Computed values

Calculations on AlAg$_5$ (space group C2/m, monoclinic) with r²SCAN yield a unit-cell volume of 202.6 Å³ and a number of formula units Z of 2.

With PET-MAD-S 1.6 (machine-learned potential), we obtain for CuF (space group P63/mmc) a unit-cell volume of 54.04 Å³, a number of formula units Z of 2 and a volume per atom of 13.51 Å³.

Calculations on CaHF (space group Pnma) with r²SCAN+rVV10 yield a unit cell volume of 148.9 Å³ and a number of atoms in the cell of 12.

Calculations on Ru$_3$Co$_2$MnCa$_3$P$_6$ (space group F222, orthorhombic) with PBEsol yield a unit cell volume (60 atoms) of 888.0 Å³.

With PBEsol, we obtain for chalcopyrite copper gallium sulfide a cell volume V (Z = 4) of 292.5 Å³.

Calculations on GaNd$_4$SbS$_9$ (space group Aea2, orthorhombic) with r²SCAN yield a conventional cell volume of 2856 Å³ and a number of atoms in the cell of 120.

Calculations on Sn$_6$Pt$_2$Ni (space group Immm, orthorhombic) with r²SCAN yield a unit cell volume (Z = 2) of 393.8 Å³.

With PET-MAD-S 1.6 (machine-learned potential), we obtain for SnSi$_2$ (space group P6/mmm, hexagonal) (remark: doubtful: it relaxed to a cell whose proportions differ from the given one's by over 8%) a volume of the conventional unit cell (3 atoms) of 61.21 Å³.

Calculations on C$_4$H$_{10}$N$_2$O$_4$ (space group Pccn, orthorhombic) with r²SCAN+D3(BJ)-ATM yield a volume of the unit cell of 669.6 Å³ and a number of formula units Z of 4.

Calculations on AgAlS$_2$ (silver aluminium sulfide) (space group Pna2$_1$, orthorhombic) with MACE-MPA-0 (machine-learned potential) yield a unit-cell volume of 351.0 Å³, a number of atoms in the cell of 16 and a volume per atom of 21.94 Å³.

Calculations on rock-salt barium telluride with r²SCAN yield a conventional cell volume (Z = 4) of 352.2 Å³.

Calculations on In2GaAlN4 (space group Pm) with r²SCAN yield a conventional cell volume of 104.6 Å³, a number of formula units Z of 1 and a volume per atom of 13.08 Å³.

Calculations on NbCsN$_2$ (space group I$\bar{4}$2d, tetragonal) with PBE yield a conventional cell volume of 346.7 Å³, a number of formula units Z of 4 and a volume per atom of 21.67 Å³.

Calculations on AlGa$_2$InO$_6$ (space group R3, rhombohedral) with PBEsol yield a cell volume (hexagonal axes) of 301.6 Å³ and a number of formula units Z of 3.

With HISS, we obtain for Pt$_4$Ru (space group R$\bar{3}$m, rhombohedral) a unit cell volume (hexagonal axes, Z = 3) of 219.2 Å³ and a volume per atom of 14.61 Å³.

Calculations on CdRbFr$_2$F$_5$ (space group P4/mmm, tetragonal) with r²SCAN yield a unit cell volume (Z = 1) of 204.4 Å³.

With r²SCAN, we obtain for Au7Cu (space group Fmmm) a unit cell volume of 540.3 Å³, a number of atoms in the cell of 32 and a volume per atom of 16.88 Å³.

Calculations on Al$_2$Y$_6$CO (space group Fm$\bar{3}$m, cubic) with r²SCAN yield a conventional cell volume (Z = 4) of 884.0 Å³ and a volume per atom of 22.10 Å³.

Calculations on CuPdCo$_2$O (space group P4/mmm, tetragonal) with SevenNet-0 (machine-learned potential) yield a volume of the unit cell of 59.10 Å³ and a number of formula units Z of 1.

With PET-OMAD-S (machine-learned potential), we obtain for Mg$_5$Se$_2$S$_2$Te (space group Cm, monoclinic) a unit cell volume (20 atoms) of 404.5 Å³ and a volume per atom of 20.22 Å³.

With LDA, we obtain for GaNiTa (space group F$\bar{4}$3m, cubic) a cell volume (12 atoms) of 178.6 Å³ and a volume per atom of 14.88 Å³.

With PBE, we obtain for ZrGeH3 (space group Cmcm) a cell volume V (Z = 4) of 207.5 Å³.

Calculations on InK$_3$P$_2$ (space group Ibam, orthorhombic) with r²SCAN yield a cell volume V of 757.2 Å³ and a number of atoms in the cell of 24.

With LDA, we obtain for CdIr$_2$Sc (space group Fm$\bar{3}$m, cubic) a unit cell volume (16 atoms) of 252.7 Å³.